When amorphous 71.4SiO2–9.9Al2O3–18.7TiO2 (mol%) is calculated with r2SCAN with HSE06's shift (remark: a learned potential made the glass), the calculated optical gap E_opt from Tauc extrapolation is 4.857 eV and the n (λ = 633 nm) is 1.622. We ran r2SCAN with HSE06's shift on amorphous Si0.61Al0.28B0.11O0.81N0.663 (remark: a learned potential made the glass) and found that its calculated optical gap E_opt from Tauc extrapolation is 5.08 eV and its n (λ = 633 nm) is 1.761. We ran r2SCAN with HSE06's shift on amorphous 68.2SiO2–17.6Nb2O5–8.2ZrO2–5.9TiO2 (mol%) (remark: a learned potential made the glass) and found that its calculated optical gap E_opt from Tauc extrapolation is 4.638 eV and its n (λ = 633 nm) is 1.755. We ran r2SCAN with HSE06's shift on amorphous 77.3SiO2–18.4B2O3–4.3P2O5 (mol%) (remark: a learned potential made the glass) and found that its calculated optical gap E_opt from Tauc extrapolation is 8.201 eV and its n (λ = 633 nm) is 1.477.